DFT results

1. Cr2GeO5 [P-1]: r²SCAN largest atomic moment 2.39 μB, magnetisation 0.00 T, lead of parallel spins over the best other order -39.5 meV per magnetic atom